Computed values

We ran HSE06 + spin-orbit coupling on p-type carriers in AuAsO₄ [C2/c] and found that its maximum power factor divided by relaxation time at 300 K is 15 ×10¹⁰ W/(m K² s), its maximum power factor divided by relaxation time at 600 K is 20 ×10¹⁰ W/(m K² s) and its maximum power factor divided by relaxation time at 900 K is 20 ×10¹⁰ W/(m K² s).

We ran r2SCAN + spin-orbit coupling on conduction electrons in VZrO₄F [C2/m] and found that its maximum power factor divided by relaxation time at 300 K is 6.1 ×10¹⁰ W/(m K² s), its maximum power factor divided by relaxation time at 600 K is 14 ×10¹⁰ W/(m K² s) and its maximum power factor divided by relaxation time at 900 K is 18 ×10¹⁰ W/(m K² s).

We ran r2SCAN + spin-orbit coupling on electrons in CaTa2O6 [C2/m] and found that its maximum PF/τ at 300 K with a Seebeck coefficient of at least 100 μV/K in magnitude is 14 ×10¹⁰ W/(m K² s).

When holes in SiB3 [Imma] is calculated with r2SCAN + spin-orbit coupling, the maximum PF/τ at 300 K with a Seebeck coefficient of at least 100 μV/K in magnitude is 7.5 ×10¹⁰ W/(m K² s).

We ran r2SCAN + spin-orbit coupling on p-type carriers in antiperovskite InY₃C (remark: The undoped crystal's own electrons and holes change the coefficient by 10 μV/K or more up to 10²⁰ per cm³ at 300 K, up to 10²⁰ at 600 K and up to 10²¹ at 900 K, and the second set's often at heavier doping and lower temperature too. Those values, of which some even have their sign reversed, hang on the overlap, and on giving electrons and holes the same relaxation time. r2SCAN can close a real gap. HSE06 gives these bands no gap) and found that its maximum power factor divided by relaxation time at 300 K is 9.0 ×10¹⁰ W/(m K² s), its maximum power factor divided by relaxation time at 600 K is 24 ×10¹⁰ W/(m K² s) and its maximum power factor divided by relaxation time at 900 K is 31 ×10¹⁰ W/(m K² s).

We ran r2SCAN + spin-orbit coupling on p-type carriers in cubic cadmium fluoride and found that its maximum power factor divided by relaxation time at 300 K is 41 ×10¹⁰ W/(m K² s), its maximum power factor divided by relaxation time at 600 K is 57 ×10¹⁰ W/(m K² s) and its maximum power factor divided by relaxation time at 900 K is 59 ×10¹⁰ W/(m K² s).

When conduction electrons in K₂Se₃ (potassium triselenide) [Cmc2₁] is calculated with r2SCAN + spin-orbit coupling (remark: The undoped crystal's own electrons and holes change the coefficient by 10 μV/K or more up to 10¹⁸ per cm³ at 900 K, and the second set's often at heavier doping and lower temperature too. Those values hang on the gap, and on giving electrons and holes the same relaxation time. r2SCAN usually makes a gap too narrow. HSE06 gives these bands a gap of 1.49 eV), the maximum power factor divided by relaxation time at 300 K is 8.0 ×10¹⁰ W/(m K² s), the maximum power factor divided by relaxation time at 600 K is 20 ×10¹⁰ W/(m K² s) and the maximum power factor divided by relaxation time at 900 K is 30 ×10¹⁰ W/(m K² s).

We ran r2SCAN + spin-orbit coupling on conduction electrons in trigonal tellurium (remark: The undoped crystal's own electrons and holes change the coefficient by 10 μV/K or more up to 10¹⁹ per cm³ at 600 K and up to 10²⁰ at 900 K, and the second set's often at heavier doping and lower temperature too. Those values, of which some even have their sign reversed, hang on the gap, and on giving electrons and holes the same relaxation time. r2SCAN usually makes a gap too narrow. HSE06 gives these bands a gap of 0.37 eV) and found that its maximum PF/τ at 300 K with a Seebeck coefficient of at least 100 μV/K in magnitude is 36 ×10¹⁰ W/(m K² s).

When p-type carriers in ordered SrHf₀.₂₅Ti₀.₇₅O₃ [Cmmm] is calculated with r2SCAN + spin-orbit coupling, the maximum power factor divided by relaxation time at 300 K is 26 ×10¹⁰ W/(m K² s), the maximum power factor divided by relaxation time at 600 K is 53 ×10¹⁰ W/(m K² s) and the maximum power factor divided by relaxation time at 900 K is 70 ×10¹⁰ W/(m K² s).

We ran r2SCAN + spin-orbit coupling on conduction electrons in C₁₀H₁₂CdN₄O₄ [P-1] and found that its maximum power factor divided by relaxation time at 300 K is 5.7 ×10¹⁰ W/(m K² s), its maximum power factor divided by relaxation time at 600 K is 9.0 ×10¹⁰ W/(m K² s) and its maximum power factor divided by relaxation time at 900 K is 10 ×10¹⁰ W/(m K² s).

We ran r2SCAN + spin-orbit coupling on p-type carriers in Zn₂MoO₇Te [P2₁] (remark: The holes are so heavy that they may hop rather than move in bands, which the calculation assumes) and found that its maximum power factor divided by relaxation time at 300 K is 9.2 ×10¹⁰ W/(m K² s).

When electrons in CsSmS2 [R-3m] is calculated with r2SCAN + spin-orbit coupling, the maximum power factor divided by relaxation time at 300 K is 11 ×10¹⁰ W/(m K² s), the maximum power factor divided by relaxation time at 600 K is 31 ×10¹⁰ W/(m K² s) and the maximum power factor divided by relaxation time at 900 K is 55 ×10¹⁰ W/(m K² s).

We ran HSE06 + spin-orbit coupling on conduction electrons in ZrAs₂O₇ (zirconium pyroarsenate) [C2/c] and found that its maximum power factor divided by relaxation time at 300 K is 13 ×10¹⁰ W/(m K² s), its maximum power factor divided by relaxation time at 600 K is 28 ×10¹⁰ W/(m K² s) and its maximum power factor divided by relaxation time at 900 K is 35 ×10¹⁰ W/(m K² s).

When electrons in 6R-PbI2 [R-3m] is calculated with r2SCAN + spin-orbit coupling, the maximum power factor divided by relaxation time at 300 K is 6.1 ×10¹⁰ W/(m K² s), the maximum power factor divided by relaxation time at 600 K is 13 ×10¹⁰ W/(m K² s) and the maximum power factor divided by relaxation time at 900 K is 19 ×10¹⁰ W/(m K² s).

When electrons in BaAuSe3 [P21/m] is calculated with HSE06 + spin-orbit coupling, the maximum power factor divided by relaxation time at 300 K is 0.22 ×10¹⁰ W/(m K² s), the maximum power factor divided by relaxation time at 600 K is 0.012 ×10¹⁰ W/(m K² s) and the maximum power factor divided by relaxation time at 900 K is 0.032 ×10¹⁰ W/(m K² s).

When conduction electrons in SrLiBS₃ [Pnma] is calculated with HSE06 + spin-orbit coupling, the maximum power factor divided by relaxation time at 300 K is 4.7 ×10¹⁰ W/(m K² s) and the maximum power factor divided by relaxation time at 900 K is 23 ×10¹⁰ W/(m K² s).

We ran HSE06 + spin-orbit coupling on p-type carriers in SrF₄ [C2/m] and found that its maximum power factor divided by relaxation time at 300 K is 68 ×10¹⁰ W/(m K² s), its maximum power factor divided by relaxation time at 600 K is 110 ×10¹⁰ W/(m K² s) and its maximum power factor divided by relaxation time at 900 K is 110 ×10¹⁰ W/(m K² s).

When holes in In2Te3 [I41md] is calculated with HSE06 + spin-orbit coupling, the maximum power factor divided by relaxation time at 300 K is 4.0 ×10¹⁰ W/(m K² s), the maximum power factor divided by relaxation time at 600 K is 13 ×10¹⁰ W/(m K² s) and the maximum power factor divided by relaxation time at 900 K is 22 ×10¹⁰ W/(m K² s).

When p-type carriers in Er₂O₂S (erbium oxysulfide) [P-3m1] is calculated with HSE06, the maximum power factor divided by relaxation time at 300 K is 17 ×10¹⁰ W/(m K² s), the maximum power factor divided by relaxation time at 600 K is 34 ×10¹⁰ W/(m K² s) and the maximum power factor divided by relaxation time at 900 K is 48 ×10¹⁰ W/(m K² s).

We ran HSE06 + spin-orbit coupling on holes in Cs2Al2Si3O10 [Fdd2] and found that its maximum power factor divided by relaxation time at 300 K is 7.1 ×10¹⁰ W/(m K² s), its maximum power factor divided by relaxation time at 600 K is 7.6 ×10¹⁰ W/(m K² s) and its maximum power factor divided by relaxation time at 900 K is 7.3 ×10¹⁰ W/(m K² s).

We ran r2SCAN + spin-orbit coupling on holes in Ag6TaVS8 [P-4m2] (remark: The undoped crystal's own electrons and holes change the coefficient by 10 μV/K or more up to 10¹⁸ per cm³ at 900 K, and the second set's often at heavier doping and lower temperature too. Those values hang on the gap, and on giving electrons and holes the same relaxation time. r2SCAN usually makes a gap too narrow. HSE06 gives these bands a gap of 1.84 eV) and found that its maximum power factor divided by relaxation time at 300 K is 16 ×10¹⁰ W/(m K² s), its maximum power factor divided by relaxation time at 600 K is 38 ×10¹⁰ W/(m K² s) and its maximum power factor divided by relaxation time at 900 K is 50 ×10¹⁰ W/(m K² s).

When conduction electrons in 2H-molybdenum diselenide [P6₃/mmc] is calculated with r2SCAN + spin-orbit coupling (remark: The undoped crystal's own electrons and holes change the coefficient by 10 μV/K or more up to 10¹⁸ per cm³ at 900 K, and the second set's often at heavier doping and lower temperature too. Those values hang on the gap, and on giving electrons and holes the same relaxation time. r2SCAN usually makes a gap too narrow. HSE06 gives these bands a gap of 1.37 eV), the maximum power factor divided by relaxation time at 300 K is 25 ×10¹⁰ W/(m K² s), the maximum power factor divided by relaxation time at 600 K is 66 ×10¹⁰ W/(m K² s) and the maximum power factor divided by relaxation time at 900 K is 94 ×10¹⁰ W/(m K² s).

We ran HSE06 + spin-orbit coupling on p-type carriers in HfSc₂MgN₄ [P2/m] and found that its maximum PF/τ at 300 K with a Seebeck coefficient of at least 100 μV/K in magnitude is 8.1 ×10¹⁰ W/(m K² s).

We ran HSE06 + spin-orbit coupling on p-type carriers in MgCu₂SiTeSe₃ [Cm] and found that its maximum PF/τ at 300 K with a Seebeck coefficient of at least 100 μV/K in magnitude is 11 ×10¹⁰ W/(m K² s).